Calculated properties

PBEsol+DMFT predicts that orthorhombic Cr$_{3}$Fe$_{5}$ (Cmmm) ((001)-plane biaxial strain: -1%) has an electronic heat capacity coefficient γ of 51.720 mJ/(mol K²).
r2SCAN meta-GGA predicts that monoclinic Y$_{3}$Mg$_{7}$Ir$_{4}$ (C2/m) has an energy above hull of 75 meV/atom, a cohesive energy of 4.26 eV/atom, a states at Fermi level of 0.42 per eV per atom, an unenhanced Sommerfeld coefficient of 13.9 mJ/(mol K²), a density of 7.05 g/cm³ and a formation energy with spin-orbit coupling of -0.469 eV/atom.
PBEsol+DMFT predicts that the (100) tetragonal LaNiGeN surface (P4/nmm) (film 5.7 angstroms in thickness) has an electronic heat capacity coefficient γ of 3.740 mJ/(mol K²).
r2SCAN meta-GGA predicts that Ba2Rh3Sn5 (Ibam) has an energy above hull of 36 meV/atom, a cohesive energy of 4.29 eV/atom, a states at Fermi level of 0.56 per eV per atom, an unenhanced Sommerfeld coefficient of 13.2 mJ/(mol K²), a density of 8.00 g/cm³ and a formation energy with spin-orbit coupling of -0.621 eV/atom.
PBEsol+DMFT gives cubic Ti$_{3}$PtO (Pm-3m) an electronic heat capacity coefficient γ of 24.550 mJ/(mol K²).
r2SCAN meta-GGA gives cubic ZrCo$_{4}$Zn (F-43m) an energy above hull of 14 meV/atom, a cohesive energy of 4.51 eV/atom, a states at Fermi level of 1.15 per eV per atom, an unenhanced Sommerfeld coefficient of 16.26 mJ/(mol K²) and a density of 8.37 g/cm³.
r2SCAN meta-GGA predicts that monoclinic Y$_{4}$Pd$_{2}$Ga$_{5}$ (P2/m) has an energy above hull of 157 meV/atom, a cohesive energy of 4.24 eV/atom, a states at Fermi level of 0.53 per eV per atom, an unenhanced Sommerfeld coefficient of 13.6 mJ/(mol K²) and a density of 6.53 g/cm³.
PBEsol+DMFT gives tetragonal ZrMo$_{2}$Ga$_{4}$ (I4/mmm) an electronic heat capacity coefficient γ of 8.652 mJ/(mol K²).
r2SCAN meta-GGA predicts that tetragonal HfIr$_{2}$Si$_{2}$ (P4/nmm) has an energy above hull of 71 meV/atom, a cohesive energy of 6.91 eV/atom, a states at Fermi level of 0.46 per eV per atom, an unenhanced Sommerfeld coefficient of 5.45 mJ/(mol K²), a density of 13.2 g/cm³ and a formation energy with spin-orbit coupling of -0.908 eV/atom.
r2SCAN meta-GGA predicts that Sc5Mg4Ga (P4/mmm) has an energy above hull of 22 meV/atom, a cohesive energy of 3.15 eV/atom, a states at Fermi level of 0.80 per eV per atom, an unenhanced Sommerfeld coefficient of 18.9 mJ/(mol K²) and a density of 2.93 g/cm³.
r2SCAN meta-GGA gives tetragonal Hf$_{2}$ZrPt$_{9}$ (P4/mmm) an energy above hull of 8 meV/atom, a cohesive energy of 6.93 eV/atom, a states at Fermi level of 0.05 per eV per atom, an unenhanced Sommerfeld coefficient of 1.6 mJ/(mol K²), a density of 18.89 g/cm³ and a formation energy with spin-orbit coupling of -1.105 eV/atom.
r2SCAN+rVV10 gives rhombohedral RbNa$_{2}$Au$_{3}$As$_{2}$ (R-3m) an isochoric heat capacity (50 K) of 104.8 J/(mol K), an isochoric heat capacity (100 K) of 160.8 J/(mol K), an isochoric heat capacity (200 K) of 188.0 J/(mol K), an isochoric heat capacity (298 K) of 194.4 J/(mol K), an isochoric heat capacity (600 K) of 198.4 J/(mol K) and an isochoric heat capacity (1000 K) of 199.2 J/(mol K).